| Compound | Space group | Theory | Result |
|---|---|---|---|
| Cs2I3 | P4/mmm | r2SCAN+rVV10 | unit cell volume (Z = 2) 496.2 Å³ |
| Ce1 Na2 Pa1 Te4 | P2/m, monoclinic | r2SCAN+rVV10 | cell volume 261.6 Å³; number of atoms in the cell 8 |
| Br3 I1 K2 Te1 | Fmm2, orthorhombic | HSE06 | cell volume V (Z = 4) 1112 Å³ |
| Fe1 In1 | P6/mmm, hexagonal | AM05 | cell volume V 104.3 Å³; number of formula units Z 3 |